Compound	Symmetry	Theory	Result
L12 ZrRh3	-	SCAN	unit cell volume (4 atoms) 60.47 Å³
Mn2Co3Ga	Cmmm, #65	DFT-r2SCAN	unit cell volume (24 atoms) 283.2 Å³